DFT results

| Formula | Symmetry | Method | Calculated bandgap [eV] |
|---|---|---|---|
| FeSbO4 | Cmmm | hybrid DFT (HSE06) | 3.2 |